Calculated properties

1. In6Zn3Hf2La in C2/m, no. 12: SOGGA (remark: doubtful) mixing enthalpy with respect to P4/mmm HfZnIn2 and P4/mmm LaZnIn2 8.556 meV atom⁻¹